compound  symmetry  case  theory  adsorption energy of COOH by r2SCAN [eV]  adsorption energy of HCOO by r2SCAN [eV]  adsorption energy of COOH less that of HCOO by r2SCAN [eV]
GeAs  R3m, No. 160  (0001) surface, slab: large  r2SCAN  -0.39  -0.47  0.07